Simulation summary

We ran r2SCAN+U on Cs<sub>2</sub>RbCeCl<sub>6</sub> [No. 225] and found that its DOS effective mass m<sub>d</sub>* of the conduction band is 25 mₑ, its effective density of states for electrons at T = 300 K is 3.1e+21 per cm³, its splitting between the lowest CB and the next like-spin CB is 0.00 eV, its separation between the spin-up and spin-down conduction band minima is 0.83 eV, its m*<sub>DOS</sub>,h is 21 mₑ and its effective DOS N<sub>v</sub> (T = 300 K) is 2.5e+21 per cm³.
When P-3m1 SrMg2As2(0001) on F-43m ZnS(110) is calculated with r2SCAN+rVV10, the interfacial work of separation is 0.786 J m-2, the minimum atom–atom distance between film and substrate is 2.41 Å and the interface dipole Δ is -1.53 eV.
When La-site Zr in LaRh<sub>2</sub>Cu<sub>4</sub> [No. 139] (1 in every 4 substituted) is calculated with r2SCAN+D3(BJ)+SOC, the ΔE<sub>sub</sub> is 0.5 eV.
We ran r2SCAN+rVV10 on P4/mmm MnAl(001) on I4/mmm Y2BiO2(001) and found that its interfacial work of separation is 2.71 J m-2 and its minimum atom–atom distance between film and substrate is 2.79 Å.
We ran r2SCAN+rVV10 on Ba<sub>4</sub>CaLa<sub>3</sub>Te<sub>8</sub> [No. 166] and found that its G is 23.4 GPa, its elastic modulus is 59.4 GPa, its Poisson's ratio ν is 0.27, its theoretical density is 5.61 g cm⁻³, its bulk modulus −V(∂P/∂V) is 43.1 GPa and its Ranganathan–Ostoja-Starzewski anisotropy index is 2.3.
When Nd<sub>3</sub>Si<sub>2</sub>S<sub>8</sub>I [No. 15] is calculated with r2SCAN meta-GGA (remark: without LO-TO splitting), the ω<sub>max</sub>(Γ) is 572 1/cm.
We ran r2SCAN + spin-orbit coupling on Y2ScN3 [P-3m1] (remark: The undoped crystal's own electrons and holes change the coefficient by 10 μV/K or more up to 10¹⁹ per cm³ at 600 K and up to 10¹⁹ at 900 K, and the second set's often at heavier doping and lower temperature too. Those values, of which some even have their sign reversed, hang on the gap, and on giving electrons and holes the same relaxation time. r2SCAN usually makes a gap too narrow. HSE06 gives these bands a gap of 0.98 eV) and found that its intrinsic S at 300 K is -367 μV K⁻¹, its intrinsic S at 600 K is -198 μV K⁻¹ and its intrinsic S at 900 K is -138 μV K⁻¹.
When YMgIrPd [F-43m] is calculated with r2SCAN meta-GGA, the enthalpy of formation is -0.7 eV/atom.
We ran r2SCAN meta-GGA on MgTiCuZn [F-43m] (+2% biaxial strain in the (110) plane) and found that its theoretical density is 5.387 g cm⁻³, its ⟨d<sub>NN</sub>⟩ is 2.691 Å, its shortest bond length from Zn to its first coordination sphere is 2.696 Å, its d<sub>max</sub> from Zn to its first coordination shell is 2.746 Å and its strain along the (110) plane normal is -1.074 %.
We ran r2SCAN meta-GGA on TiZnAl [No. 74] and found that its Zn–Zn nearest-neighbor distance is 2.48 Å, its d<sub>NN</sub>(Zn–Al) is 2.53 Å and its d<sub>NN</sub>(Ti–Al) is 2.94 Å.
We ran r2SCAN+rVV10 on KYbSe<sub>2</sub> [No. 166] and found that its unscreened Drude plasma frequency ħω_p is 1.33 eV, its lowest plasmon energy ħω_pl is 12.89 eV, its total solar absorptance of an opaque surface is 83 %, its T<sub>vis</sub> of a 10 nm film is 94 % and its average interband dielectric loss factor ε″ over the 800–2500 nm band is 3.1.
When Hf2ZrPd4As4 [Pm] is calculated with r2SCAN meta-GGA, the bulk modulus B is 136 GPa.
We ran r2SCAN + spin-orbit coupling on Zr<sub>2</sub>CoH<sub>5</sub> [No. 130] and found that its spin magnetization μ₀M is 0.22 T.
We ran r2SCAN+U on CuBe<sub>4</sub>O<sub>4</sub>F [No. 156] and found that its calculated band gap is 3.1 eV.
When Sc<sub>3</sub>AgGa<sub>5</sub> [No. 189] is calculated with r2SCAN meta-GGA, the high-energy cut-off of the phonon spectrum is 30 meV.
We ran r2SCAN+rVV10 on C<sub>12</sub>H<sub>10</sub>FN<sub>3</sub>O [No. 4] and found that its mean atoms-in-molecules (AIM) charge on C is 0.09 e, its mean atoms-in-molecules (AIM) charge on H is 0.13 e, its mean atoms-in-molecules (AIM) charge on O is -0.64 e, its mean atoms-in-molecules (AIM) charge on N is -0.32 e and its mean atoms-in-molecules (AIM) charge on F is -0.70 e.